Crystal  Space group  Theory  Result
LaRu2GeP  I4mm  DFT (r2SCAN)  field gradient Vzz (P) 4.13 ×10²¹ V/m²; field gradient's asymmetry (P) 0.00
CuSbS3  R-3  r2SCAN+rVV10  field gradient Vzz (Cu) 6.58 ×10²¹ V/m²; field gradient's asymmetry (Cu) 0.00; quadrupole coupling size (Cu) 35.0 MHz; highest NQR line (Cu) 17.5 MHz; field gradient Vzz (Sb) 0.68 ×10²¹ V/m²; field gradient's asymmetry (Sb) 0.00
TlAg(CO3)2  R-3  DFT (r2SCAN)  field gradient Vzz (O) -11.8 ×10²¹ V/m²; field gradient's asymmetry (O) 0.99; quadrupole coupling size (O) 7.31 MHz; highest NQR line (O) 1.94 MHz
Na2MnI2Cl2  C2/m  r2SCAN+U+rVV10  field gradient Vzz (Na) 0.179 ×10²¹ V/m²; field gradient's asymmetry (Na) 0.90; quadrupole coupling size (Na) 0.450 MHz; highest NQR line (Na) 0.253 MHz; field gradient Vzz (Mn) -5.43 ×10²¹ V/m²; field gradient's asymmetry (Mn) 0.00
Cs2ThI4Br2  C2/m  r2SCAN+rVV10  field gradient Vzz (Cs) -1.70 ×10²¹ V/m²; field gradient's asymmetry (Cs) 0.26; quadrupole coupling size (Cs) 0.141 MHz; highest NQR line (Cs) 0.030 MHz; field gradient Vzz (Th) -17.2 ×10²¹ V/m²; field gradient's asymmetry (Th) 0.03
HfTe2S6  C2/m  r2SCAN+rVV10  field gradient Vzz (Hf) -6.89 ×10²¹ V/m²; field gradient's asymmetry (Hf) 0.63; quadrupole coupling size (Hf) 562 MHz; highest NQR line (Hf) 115 MHz; field gradient Vzz (Te) 3.42 ×10²¹ V/m²; field gradient's asymmetry (Te) 0.05
Si2Te  Cmcm  r2SCAN+rVV10  field gradient Vzz (Te) -65.7 ×10²¹ V/m²; field gradient's asymmetry (Te) 0.36
6H-perovskite Ba3BiRu2O9  -  DFT (r2SCAN)  field gradient Vzz (Bi) 4.75 ×10²¹ V/m²; field gradient's asymmetry (Bi) 0.92; quadrupole coupling size (Bi) 48.5 MHz; highest NQR line (Bi) 7.50 MHz; field gradient Vzz (Ru) -9.73 ×10²¹ V/m²; field gradient's asymmetry (Ru) 0.12
Sr8CuZn2  P-1  DFT (r2SCAN)  field gradient Vzz (Cu) 1.81 ×10²¹ V/m²; field gradient's asymmetry (Cu) 0.34; quadrupole coupling size (Cu) 9.65 MHz; highest NQR line (Cu) 4.91 MHz
C13H15BrNO5Re  P-1  r2SCAN+rVV10  field gradient Vzz (N) -5.14 ×10²¹ V/m²; field gradient's asymmetry (N) 0.03; quadrupole coupling size (N) 2.54 MHz; highest NQR line (N) 1.92 MHz; field gradient Vzz (Re) -17.2 ×10²¹ V/m²; field gradient's asymmetry (Re) 0.11
Ca4NS  P2/m  r2SCAN+rVV10  field gradient Vzz (N) -0.24 ×10²¹ V/m²; field gradient's asymmetry (N) 0.24; quadrupole coupling size (N) 0.119 MHz; highest NQR line (N) 0.096 MHz; field gradient Vzz (S) 1.45 ×10²¹ V/m²; field gradient's asymmetry (S) 0.71
Sr3V2S8  R-3m  DFT (r2SCAN)  field gradient Vzz (V) -1.74 ×10²¹ V/m²; field gradient's asymmetry (V) 0.00; quadrupole coupling size (V) 2.19 MHz; highest NQR line (V) 0.470 MHz
Tl2MnCl2F2  I4/mmm  r2SCAN+U+rVV10  field gradient Vzz (Cl) 4.07 ×10²¹ V/m²; field gradient's asymmetry (Cl) 0.00; quadrupole coupling size (Cl) 8.04 MHz; highest NQR line (Cl) 4.02 MHz; field gradient Vzz (F) 6.62 ×10²¹ V/m²; field gradient's asymmetry (F) 0.12
Ba2Ca2Sb2O  I4/mmm  r2SCAN+rVV10  field gradient Vzz (Ba) 0.92 ×10²¹ V/m²; field gradient's asymmetry (Ba) 0.00; quadrupole coupling size (Ba) 5.25 MHz; highest NQR line (Ba) 2.62 MHz; field gradient Vzz (Ca) -3.49 ×10²¹ V/m²; field gradient's asymmetry (Ca) 0.00
Mn3Si2Te6  P-31c  r2SCAN+rVV10  field gradient Vzz (Si) -2.91 ×10²¹ V/m²; field gradient's asymmetry (Si) 0.00; field gradient Vzz (Te) 39.4 ×10²¹ V/m²; field gradient's asymmetry (Te) 0.31
V3OF11  Pc  r2SCAN+U+rVV10  field gradient Vzz (O) -3.97 ×10²¹ V/m²; field gradient's asymmetry (O) 0.17; quadrupole coupling size (O) 2.46 MHz; highest NQR line (O) 0.733 MHz
LaYPd5Ge2  P4/mmm  DFT (r2SCAN)  field gradient Vzz (La) 1.04 ×10²¹ V/m²; field gradient's asymmetry (La) 0.00; quadrupole coupling size (La) 5.21 MHz; highest NQR line (La) 1.12 MHz; field gradient Vzz (Y) -2.66 ×10²¹ V/m²; field gradient's asymmetry (Y) 0.00
CaAgScS3  Cmcm  DFT (r2SCAN)  field gradient Vzz (Sc) 2.82 ×10²¹ V/m²; field gradient's asymmetry (Sc) 0.05; quadrupole coupling size (Sc) 15.0 MHz; highest NQR line (Sc) 3.22 MHz
ZrNbC2  R-3m  DFT (r2SCAN)  field gradient Vzz (Zr) 1.14 ×10²¹ V/m²; field gradient's asymmetry (Zr) 0.00; quadrupole coupling size (Zr) 4.85 MHz; highest NQR line (Zr) 1.45 MHz; field gradient Vzz (Nb) -2.36 ×10²¹ V/m²; field gradient's asymmetry (Nb) 0.00
RhIr4Al5  P4/mmm  DFT (r2SCAN)  field gradient Vzz (Rh) 0.92 ×10²¹ V/m²; field gradient's asymmetry (Rh) 0.00
K7CaGd2B15O30  R32  DFT (r2SCAN)  field gradient Vzz (Ca) -3.49 ×10²¹ V/m²; field gradient's asymmetry (Ca) 0.00; quadrupole coupling size (Ca) 3.44 MHz; highest NQR line (Ca) 0.738 MHz; field gradient Vzz (Gd) -4.23 ×10²¹ V/m²; field gradient's asymmetry (Gd) 0.00
ScAl2Sn  I4/mmm  DFT (r2SCAN)  field gradient Vzz (Sc) -1.28 ×10²¹ V/m²; field gradient's asymmetry (Sc) 0.00; quadrupole coupling size (Sc) 6.81 MHz; highest NQR line (Sc) 1.46 MHz; field gradient Vzz (Al) -0.20 ×10²¹ V/m²; field gradient's asymmetry (Al) 0.00
HgIn2Te3Se  P1  r2SCAN+rVV10  field gradient Vzz (Se) -15.7 ×10²¹ V/m²; field gradient's asymmetry (Se) 0.42
In2TeCl  Pmmn  r2SCAN+rVV10  field gradient Vzz (Te) 25.0 ×10²¹ V/m²; field gradient's asymmetry (Te) 0.10; field gradient Vzz (Cl) -0.58 ×10²¹ V/m²; field gradient's asymmetry (Cl) 0.82; quadrupole coupling size (Cl) 1.14 MHz; highest NQR line (Cl) 0.629 MHz
WBe12  I4/mmm  DFT (r2SCAN)  field gradient Vzz (W) -19.8 ×10²¹ V/m²; field gradient's asymmetry (W) 0.00
Ca2Cu2Al  Immm  DFT (r2SCAN)  field gradient Vzz (Ca) -1.34 ×10²¹ V/m²; field gradient's asymmetry (Ca) 0.60; quadrupole coupling size (Ca) 1.32 MHz; highest NQR line (Ca) 0.273 MHz; field gradient Vzz (Cu) 5.38 ×10²¹ V/m²; field gradient's asymmetry (Cu) 0.27
Cu5In  P4/mmm  DFT (r2SCAN)  field gradient Vzz (In) -3.33 ×10²¹ V/m²; field gradient's asymmetry (In) 0.00; quadrupole coupling size (In) 62.2 MHz; highest NQR line (In) 10.4 MHz
YSc3Mg4  P4/mmm  DFT (r2SCAN)  field gradient Vzz (Y) -0.48 ×10²¹ V/m²; field gradient's asymmetry (Y) 0.00; field gradient Vzz (Mg) 0.06 ×10²¹ V/m²; field gradient's asymmetry (Mg) 0.44; quadrupole coupling size (Mg) 0.302 MHz; highest NQR line (Mg) 0.088 MHz
RbTl2MnI6  P1  r2SCAN+U+rVV10  field gradient Vzz (Rb) -1.36 ×10²¹ V/m²; field gradient's asymmetry (Rb) 0.99; quadrupole coupling size (Rb) 4.38 MHz; highest NQR line (Rb) 2.52 MHz; field gradient Vzz (Mn) -1.90 ×10²¹ V/m²; field gradient's asymmetry (Mn) 0.34
MnFe(BO3)2  P-1  r2SCAN+U  field gradient Vzz (B) 2.76 ×10²¹ V/m²; field gradient's asymmetry (B) 0.16; quadrupole coupling size (B) 2.71 MHz; highest NQR line (B) 1.36 MHz
La2IrZnIn  P21/m  DFT (r2SCAN)  field gradient Vzz (Zn) -4.41 ×10²¹ V/m²; field gradient's asymmetry (Zn) 0.89; quadrupole coupling size (Zn) 13.0 MHz; highest NQR line (Zn) 3.50 MHz; field gradient Vzz (In) 5.74 ×10²¹ V/m²; field gradient's asymmetry (In) 0.05
Ba3InN  C2/m  r2SCAN+rVV10  field gradient Vzz (In) 8.53 ×10²¹ V/m²; field gradient's asymmetry (In) 0.27; quadrupole coupling size (In) 159 MHz; highest NQR line (In) 26.4 MHz